First-principles data

ZnTa2O6 in P42/mnm / r²SCAN / energy above hull: 7 meV/atom / cohesive energy: 6.61 eV/atom / density: 8.42 g/cm³ / formation energy with spin-orbit coupling: -2.783 eV/atom
Hf7B4C4 in Immm / r²SCAN / absorption of a small sphere in water (400 to 700 nm): 11 μm²/μm³ / absorption of a small sphere in water (700 to 1350 nm): 5.7 μm²/μm³
Nb3Au in P4/mmm / r²SCAN / mean Bader basin volume (Nb): 16.3 Å³ / mean Bader basin volume (Au): 22.3 Å³
Sc2TiO5 in Cmcm, (001) in-plane biaxial strain of +2.4%, no out-of-plane cell relaxation / r²SCAN / energy relative to the unstrained cell: 17.23 meV/atom / mean in-plane stress, positive in tension: 9.027 GPa
Hg3AsS4Cl in P63mc, negative charge carriers (e⁻) / HSE06 with spin–orbit coupling / highest power factor over relaxation time (300 K): 5.0 ×10¹⁰ W/(m K² s) / highest power factor over relaxation time (600 K): 11 ×10¹⁰ W/(m K² s) / highest power factor over relaxation time (900 K): 17 ×10¹⁰ W/(m K² s)
BaBiZnF7 in P21/c / r2SCAN shifted to the HSE06 gap with spin–orbit coupling / refractive index at long wavelengths: 1.66 / electronic permittivity: 2.75 / refractive index at 589 nm: 1.68 / birefringence at long wavelengths: 0.027 / birefringence at 589 nm: 0.029 / Abbe number: 44
Zr5CuSb3 in P63/mcm / the bands' velocities (r2SCAN, with PBEsol's spin-orbit correction) / plasma energy in r2SCAN: 2.87 eV
CuAgZnSiSe2Te2 in C2 / HSE / formation energy: -0.4 eV/atom